First-principles data

ZrVZn4 intermetallic in F-43m, No. 216
functional: r²SCAN with spin–orbit coupling
m_orb(V) for M ∥ a: -0.036 Bohr magnetons

titanium bismuth nitride (Ti6Bi2N) in P-3m1, No. 164
functional: r2SCAN
electric field gradient (EFG) V_zz at titanium nuclei: 4.73 ×10²¹ V/m²
quadrupole asymmetry parameter for titanium: 0.91
Ti quadrupolar coupling magnitude: 28.3 MHz
highest nuclear quadrupole resonance frequency of titanium: 5.52 MHz
electric field gradient (EFG) V_zz at bismuth nuclei: 4.21 ×10²¹ V/m²
quadrupole asymmetry parameter for bismuth: 0.04